## orthorhombic LaNiSi2 (space group Cmcm)
r²SCAN results
unit cell volume: 287.8 Å³
number of formula units Z: 4

## ScGaZnO4 (space group R3m)
GGA-PBE results
unit cell volume (hexagonal axes): 244.6 Å³
number of atoms in the cell: 21

## tetragonal RuIn2 (space group P4/mmm)
r²SCAN results
cell volume (Z = 1): 63.15 Å³

## SnSi3 (space group P3m1)
GFN1-xTB (tight binding) results
volume of the conventional unit cell: 96.44 Å³
number of formula units Z: 1
volume per atom: 24.11 Å³

## orthorhombic CsSrBr3 (space group Pnma)
r²SCAN results
cell volume V (Z = 4): 822.4 Å³
volume per atom: 41.12 Å³

## cubic antiperovskite Ba3NSb
LDA results
cell volume (5 atoms): 157.7 Å³

## CuNiSn (space group P-62m)
r²SCAN results
unit cell volume: 132.6 Å³
number of atoms in the cell: 9
volume per atom: 14.73 Å³

## trigonal YScAg2Ge2 (space group P3m1)
AM05 results
cell volume: 116.6 Å³
number of atoms in the cell: 6

## triclinic Ge2S3Se (space group P1)
rVV10 results
remark: doubtful: it relaxed to a cell whose proportions differ from the given one's by over 8%
volume of the conventional unit cell: 162.1 Å³
number of formula units Z: 1

## rhombohedral Si3Ge7 (space group R3m)
AM05 results
cell volume (hexagonal axes): 665.1 Å³
number of formula units Z: 3
volume per atom: 22.17 Å³

## tetragonal ZrZn (space group P4/mmm)
r2SCAN+D3(BJ) results
conventional cell volume: 36.04 Å³
number of formula units Z: 1

## tetragonal SrCaGaSbO6 (space group I-4)
GGA-PBEsol results
cell volume (Z = 2): 237.7 Å³